With r²SCAN, we obtain for Hf3FeZn2 in Cmmm a field gradient Vzz (Fe) of -0.57 ×10²¹ V/m² and a field gradient's asymmetry (Fe) of 0.25.

With r²SCAN, we obtain for ZrMg2Sc4 in Cmmm, #65 a field gradient Vzz (Mg) of 0.60 ×10²¹ V/m², a field gradient's asymmetry (Mg) of 1, a quadrupole coupling size (Mg) of 2.91 MHz, a highest NQR line (Mg) of 0.770 MHz, a field gradient Vzz (Zr) of 1.96 ×10²¹ V/m² and a field gradient's asymmetry (Zr) of 0.82.

Calculations on SnIr2Ca2 in Immm, #71 with r²SCAN yield a field gradient Vzz (Ca) of -3.45 ×10²¹ V/m², a field gradient's asymmetry (Ca) of 0.60, a quadrupole coupling size (Ca) of 3.40 MHz, a highest NQR line (Ca) of 0.702 MHz, a field gradient Vzz (Sn) of 23.4 ×10²¹ V/m² and a field gradient's asymmetry (Sn) of 0.74.

With r²SCAN, we obtain for Ga2Sr4Si5 in P2/m, #10 a field gradient Vzz (Ga) of 5.80 ×10²¹ V/m², a field gradient's asymmetry (Ga) of 0.58, a quadrupole coupling size (Ga) of 24.0 MHz and a highest NQR line (Ga) of 12.7 MHz.

Calculations on Ni3CoZr2Si4 in P-4m2, #115 with r²SCAN yield a field gradient Vzz (Zr) of 3.51 ×10²¹ V/m², a field gradient's asymmetry (Zr) of 0.16, a quadrupole coupling size (Zr) of 14.9 MHz, a highest NQR line (Zr) of 4.45 MHz, a field gradient Vzz (Co) of -2.35 ×10²¹ V/m² and a field gradient's asymmetry (Co) of 0.00.

With r²SCAN, we obtain for Cu4Pd2La3 in C2/m, #12 a field gradient Vzz (Pd) of 8.74 ×10²¹ V/m², a field gradient's asymmetry (Pd) of 0.52, a quadrupole coupling size (Pd) of 139 MHz and a highest NQR line (Pd) of 39.9 MHz.

With r²SCAN+rVV10, we obtain for SnCa2P in Cmcm, #63 a field gradient Vzz (Sn) of -6.03 ×10²¹ V/m², a field gradient's asymmetry (Sn) of 0.28, a field gradient Vzz (P) of 1.90 ×10²¹ V/m² and a field gradient's asymmetry (P) of 0.73.

With r²SCAN, we obtain for LaBS3 in C2/m a field gradient Vzz (La) of 10.4 ×10²¹ V/m², a field gradient's asymmetry (La) of 0.36, a quadrupole coupling size (La) of 51.8 MHz, a highest NQR line (La) of 11.0 MHz, a field gradient Vzz (B) of 0.25 ×10²¹ V/m² and a field gradient's asymmetry (B) of 0.32.

Calculations on ZnRhHfSc in P4mm, #99 with r²SCAN yield a field gradient Vzz (Sc) of -0.76 ×10²¹ V/m², a field gradient's asymmetry (Sc) of 0.00, a quadrupole coupling size (Sc) of 4.02 MHz, a highest NQR line (Sc) of 0.861 MHz, a field gradient Vzz (Hf) of 4.31 ×10²¹ V/m² and a field gradient's asymmetry (Hf) of 0.00.

With r²SCAN+rVV10, we obtain for ScCuBaTe2S in Cmcm, #63 a field gradient Vzz (Ba) of 3.99 ×10²¹ V/m², a field gradient's asymmetry (Ba) of 0.21, a quadrupole coupling size (Ba) of 22.8 MHz, a highest NQR line (Ba) of 11.5 MHz, a field gradient Vzz (Cu) of -1.57 ×10²¹ V/m² and a field gradient's asymmetry (Cu) of 0.31.

With r²SCAN, we obtain for Ag3Sc3HfS8 in C2/m a field gradient Vzz (Hf) of -5.15 ×10²¹ V/m², a field gradient's asymmetry (Hf) of 0.50, a quadrupole coupling size (Hf) of 420 MHz and a highest NQR line (Hf) of 87.6 MHz.

Calculations on Ti2WRh9 in P4/mmm with r²SCAN yield a field gradient Vzz (Ti) of 0.29 ×10²¹ V/m², a field gradient's asymmetry (Ti) of 0.00, a quadrupole coupling size (Ti) of 1.74 MHz, a highest NQR line (Ti) of 0.373 MHz, a field gradient Vzz (W) of -1.82 ×10²¹ V/m² and a field gradient's asymmetry (W) of 0.00.

Calculations on RhWP2 in P6_3/mmc, #194 with r²SCAN yield a field gradient Vzz (W) of -8.89 ×10²¹ V/m², a field gradient's asymmetry (W) of 0.00, a field gradient Vzz (Rh) of -0.92 ×10²¹ V/m², a field gradient's asymmetry (Rh) of 0.00, a field gradient Vzz (P) of 1.26 ×10²¹ V/m² and a field gradient's asymmetry (P) of 0.00.

With r²SCAN, we obtain for PuPdOTe2 in P4/nmm, #129 a field gradient Vzz (O) of -0.24 ×10²¹ V/m², a field gradient's asymmetry (O) of 0.70, a quadrupole coupling size (O) of 0.146 MHz and a highest NQR line (O) of 0.041 MHz.

Calculations on BaScIn2 in P4/mmm with r²SCAN yield a field gradient Vzz (Ba) of -11.7 ×10²¹ V/m², a field gradient's asymmetry (Ba) of 0.00, a quadrupole coupling size (Ba) of 66.6 MHz, a highest NQR line (Ba) of 33.3 MHz, a field gradient Vzz (Sc) of 2.51 ×10²¹ V/m² and a field gradient's asymmetry (Sc) of 0.00.

With r²SCAN+rVV10, we obtain for C12H5Cl2F4Hg2NO2 in P2_1, #4 a field gradient Vzz (N) of -2.46 ×10²¹ V/m², a quadrupole coupling size (N) of 1.22 MHz and a highest NQR line (N) of 0.918 MHz.

Calculations on Nb2ZrSi in Cmcm, #63 with r²SCAN yield a field gradient Vzz (Zr) of 3.39 ×10²¹ V/m², a field gradient's asymmetry (Zr) of 0.98, a quadrupole coupling size (Zr) of 14.4 MHz, a highest NQR line (Zr) of 3.83 MHz, a field gradient Vzz (Nb) of 4.63 ×10²¹ V/m² and a field gradient's asymmetry (Nb) of 0.74.

With r²SCAN, we obtain for ZrMo2O8 in C2/c a field gradient Vzz (Zr) of 4.08 ×10²¹ V/m², a field gradient's asymmetry (Zr) of 0.41, a quadrupole coupling size (Zr) of 17.4 MHz, a highest NQR line (Zr) of 5.06 MHz, a field gradient Vzz (Mo) of -14.8 ×10²¹ V/m² and a field gradient's asymmetry (Mo) of 0.72.

With r²SCAN+rVV10, we obtain for C6H12Cl2CuN4O4 in P21/c a field gradient Vzz (Cu) of -16.5 ×10²¹ V/m², a field gradient's asymmetry (Cu) of 0.17, a quadrupole coupling size (Cu) of 87.7 MHz, a highest NQR line (Cu) of 44.0 MHz, a field gradient Vzz (Cl) of -1.89 ×10²¹ V/m² and a field gradient's asymmetry (Cl) of 0.52.

With r²SCAN, we obtain for GaRuFe2 in P4/mmm, #123 a field gradient Vzz (Ga) of 3.26 ×10²¹ V/m², a field gradient's asymmetry (Ga) of 0.00, a quadrupole coupling size (Ga) of 13.5 MHz and a highest NQR line (Ga) of 6.74 MHz.

With r²SCAN, we obtain for BaAsF5 in P-1, #2 a field gradient Vzz (Ba) of -6.08 ×10²¹ V/m², a field gradient's asymmetry (Ba) of 0.68, a quadrupole coupling size (Ba) of 34.7 MHz, a highest NQR line (Ba) of 18.7 MHz, a field gradient Vzz (As) of -23.3 ×10²¹ V/m² and a field gradient's asymmetry (As) of 0.15.

Calculations on Zr6CN5 in C2/m with r²SCAN yield a field gradient Vzz (C) of -0.10 ×10²¹ V/m² and a field gradient's asymmetry (C) of 0.50.

Calculations on Rh3ZrCa2 in Cmmm, #65 with r²SCAN yield a field gradient Vzz (Zr) of 1.30 ×10²¹ V/m², a field gradient's asymmetry (Zr) of 0.11, a quadrupole coupling size (Zr) of 5.52 MHz and a highest NQR line (Zr) of 1.65 MHz.

Calculations on C10H5ClO3 in P-1 with r²SCAN+rVV10 yield a field gradient Vzz (Cl) of 36.4 ×10²¹ V/m², a field gradient's asymmetry (Cl) of 0.14, a quadrupole coupling size (Cl) of 71.9 MHz and a highest NQR line (Cl) of 36.1 MHz.

With r²SCAN+rVV10, we obtain for In4TlCl5 in I4/m, #87 a field gradient Vzz (Tl) of -2.10 ×10²¹ V/m², a field gradient's asymmetry (Tl) of 0.00, a field gradient Vzz (In) of -1.18 ×10²¹ V/m², a field gradient's asymmetry (In) of 0.54, a quadrupole coupling size (In) of 22.1 MHz and a highest NQR line (In) of 3.60 MHz.

With r²SCAN, we obtain for Pt9Mg2Ge in P4/mmm, #123 a field gradient Vzz (Mg) of 0.03 ×10²¹ V/m², a field gradient Vzz (Ge) of 0.73 ×10²¹ V/m², a field gradient's asymmetry (Ge) of 0.00, a quadrupole coupling size (Ge) of 3.46 MHz and a highest NQR line (Ge) of 0.577 MHz.

With r²SCAN, we obtain for YCoRh2B in P4/mmm a field gradient Vzz (Y) of -1.34 ×10²¹ V/m², a field gradient's asymmetry (Y) of 0.00, a field gradient Vzz (Co) of -7.41 ×10²¹ V/m², a field gradient's asymmetry (Co) of 0.00, a quadrupole coupling size (Co) of 75.3 MHz and a highest NQR line (Co) of 16.1 MHz.

Calculations on EuMgC2O6 in R-3, #148 with r²SCAN yield a field gradient Vzz (Eu) of -5.50 ×10²¹ V/m², a field gradient's asymmetry (Eu) of 0.00, a quadrupole coupling size (Eu) of 120 MHz, a highest NQR line (Eu) of 36.0 MHz, a field gradient Vzz (Mg) of -0.027 ×10²¹ V/m² and a field gradient's asymmetry (Mg) of 0.00.

With r²SCAN, we obtain for Na5IO4Cl2 in Amm2 a field gradient Vzz (I) of -48.4 ×10²¹ V/m², a field gradient's asymmetry (I) of 0.14, a quadrupole coupling size (I) of 806 MHz, a highest NQR line (I) of 241 MHz, a field gradient Vzz (Cl) of -2.42 ×10²¹ V/m² and a field gradient's asymmetry (Cl) of 0.63.

Calculations on La6C2NCl3 in C2/m, #12 with r²SCAN yield a field gradient Vzz (C) of 0.55 ×10²¹ V/m², a field gradient's asymmetry (C) of 0.02, a field gradient Vzz (N) of 0.47 ×10²¹ V/m², a field gradient's asymmetry (N) of 0.13, a quadrupole coupling size (N) of 0.231 MHz and a highest NQR line (N) of 0.181 MHz.

With r²SCAN, we obtain for ZnNi3Hf2 in P4mm, #99 a field gradient Vzz (Zn) of -1.78 ×10²¹ V/m², a field gradient's asymmetry (Zn) of 0.00, a quadrupole coupling size (Zn) of 5.25 MHz and a highest NQR line (Zn) of 1.57 MHz.

With r²SCAN, we obtain for Pa3AcCs4O12 in Im-3m, #229 a field gradient Vzz (Cs) of 5.38 ×10²¹ V/m², a field gradient's asymmetry (Cs) of 0.00, a quadrupole coupling size (Cs) of 0.446 MHz, a highest NQR line (Cs) of 0.096 MHz and a field gradient Vzz (Ac) of 0.00 ×10²¹ V/m².